We ran HSE06 hybrid DFT on ZnBi2Cs2S5 (Pnma) and found that its computed smallest direct band-gap energy E_g,dir is 2.48 eV, its computed E_g^SOC is 1.74 eV and its computed minimum vertical band gap in the presence of SOC is 1.82 eV.

We ran r2SCAN+U on ZnCrO5As (Pnma) and found that its 4p orbital population per As atom (occupied states) is 1.2, its arsenic 4p band centre (filled states only, valence band top at zero) is -6.74 eV, its 2p orbital population per O atom (occupied states) is 5.1 and its oxygen 2p band centre (filled states only, valence band top at zero) is -4.14 eV.

We ran DFT (PBEsol) on SnNbHf (I4/mmm) and found that its lowest zone-center optical phonon frequency (negative if imaginary) is 67.30 cm^-1.

When beta-thorium chloride is calculated with r2SCAN+rVV10 with HSE06 band edges (remark: only lower bounds), the n-type doping limit below the CBM is 0.31 eV.

We ran r2SCAN meta-GGA on Sn9La2Ca (P4/mmm) and found that its shear modulus of elasticity is 26.1 GPa, its Young's modulus is 67.9 GPa, its Poisson coefficient is 0.30, its D_calc is 7.03 g cm⁻³, its inverse volume compressibility is 56.0 GPa and its A^U is 0.40.

When In2NaKBr4 (P2/m) is calculated with r2SCAN+rVV10, the out-of-plane hole effective mass (⊥ ab) is 0.69 m₀, the m*_h,b is 3.9 m₀ and the hole eff. mass (a direction) is 3.9 m₀.

We ran r2SCAN meta-GGA on ReCaO4 (Pbcn) and found that its energy above the hull (EAH) is 0.0 meV/atom, its cohesive energy is 5.85 eV per atom, its D_calc is 5.93 g cm⁻³ and its SOC-corrected formation energy is -2.347 eV per atom.

When PuCu2Br8 (C2/m) is calculated with r2SCAN+rVV10 shifted to the HSE06 gap, the n_∞ is 2.46, the optical dielectric constant is 6.06, the zero-frequency electronic birefringence Δn(0) is 0.960, the birefringence at 589 nm is 3.545 and the lowest photon energy with direct absorption coefficient α_dir ≥ 1 μm⁻¹ is 1.47 eV.

When In2CoSc3 (P4/mmm) (+2.4% isotropic strain within the (110) plane) is calculated with DFT (PBEsol), the mean density of states in a window of roughly ±0.2 eV centred on E_F is 0.580 states/eV per atom, the maximum site-projected spin moment is 0.832 μB and the mean biaxial stress (tension positive) is 3.236 GPa.

We ran r2SCAN meta-GGA on SmCN2Cl (P2_1/m) and found that its electron band mass is 1.40 m₀.

We ran r2SCAN meta-GGA on As3P (Cmcm) and found that its As 4s PDOS at E_F (states/eV/As atom) is 0.013, its As 4p PDOS at E_F (states/eV/As atom) is 0.055 and its P 3p PDOS at E_F (states/eV/P atom) is 0.051.

When NbCr2Se6 (C2/m) is calculated with r2SCAN+rVV10, the atomic volume is 22 Å^3/atom.

When Sc2O2S (P63/mmc) is calculated with r2SCAN meta-GGA, the vibrational free energy F_vib at T = 50 K is 62 meV/atom, the vibrational free energy F_vib at T = 100 K is 61 meV/atom, the vibrational free energy F_vib at T = 200 K is 54 meV/atom, the vibrational free energy F_vib at T = 298 K is 39 meV/atom, the vibrational free energy F_vib at T = 600 K is -44 meV/atom and the vibrational free energy F_vib at T = 1000 K is -210 meV/atom.

We ran DD-RSH-CAM on the W(C) defect in 4H-carborundum (2b position, fractional coordinates 1/3, 2/3, 0.44) (remark: further charges may be stable) and found that its triple donor level (2+/3+) above E_v is 0.71 eV, its triple donor level (2+/3+) below E_c is 2.64 eV, its double donor level (1+/2+) above E_v is 1.39 eV, its double donor level (1+/2+) below E_c is 1.96 eV, its donor level (0/1+) above E_v is 1.89 eV and its donor level (0/1+) below E_c is 1.47 eV. Experimentally, SiC (4H, P63mc) has a defect level below the conduction band of 1.45 eV (for W, deep donor (+/0), approximate optical photoionization threshold, photo-induced absorption threshold).

When LaPd8P2 (C2/m) is calculated with r2SCAN meta-GGA, the DOS(E_F) is 0.38 per eV per atom.

We ran r2SCAN+U on Cu2Ba2Te4O11Br2 (P-1) and found that its minimum tellurium–oxygen bond distance d_min is 1.87 Å, its minimum copper–oxygen bond distance d_min is 1.95 Å, its minimum barium–oxygen bond distance d_min is 2.86 Å and its minimum copper–bromine bond distance d_min is 3.15 Å.

When PbNiSe2O6 (Cmc2_1) is calculated with r2SCAN+U, the shear modulus of elasticity is 27.5 GPa, the Young's modulus is 72.7 GPa, the Poisson coefficient is 0.32, the D_calc is 5.94 g cm⁻³, the inverse volume compressibility is 64.0 GPa and the A^U is 1.3. Experimentally, PbNiSe2O6 (α, orthorhombic) has a density of 6.337 g/cm³ (single crystal, calculated from X-ray cell).

We ran r2SCAN+rVV10 with HSE06 band edges on K on Dy's site in KDyS2 (R-3m) (remark: further charges may be stable; 4f levels left out) and found that its double acceptor level (2−/1−) above E_v is 0.95 eV and its double acceptor level (2−/1−) below E_c is 2.27 eV.

When Ba4BiAsO8 (Cmmm) (+0.75% uniaxial strain along [100]) is calculated with HSE06 hybrid DFT (remark: without LO-TO splitting), the highest phonon wavenumber at q = 0 (without LO–TO splitting) is 686 cm^-1.

We ran PET-OMat-S+D3(BJ) (machine-learned potential) on Ca2Sr2IBr7 (Cm) and found that its formation energy is -2.3 eV per atom.

When the Al(Si) defect in cubic perovskite strontium metasilicate (under the most favorable growth conditions for the defect) is calculated with r2SCAN with HSE06 band edges (remark: further charges may be stable), the formation energy ΔE_f with the Fermi level at the center of the bandgap is -1.49 eV.

We ran r2SCAN meta-GGA on La2LiHO3 (Immm) and found that its computed smallest direct band-gap energy E_g,dir is 3.11 eV.

When the Al(Mg) defect in orthorhombic magnesium tin nitride (in equilibrium with the competing phases the host would decompose into) is calculated with r2SCAN with HSE06 band edges, the formation energy (charge +1, Fermi level at VBM) is -1.24 eV and the formation energy (charge 0, Fermi level at VBM) is 1.01 eV.

When MgCs2Te2 (P4_2/mcm) is calculated with r2SCAN+rVV10, the shear modulus of elasticity is 6 GPa and the Young's modulus is 16 GPa.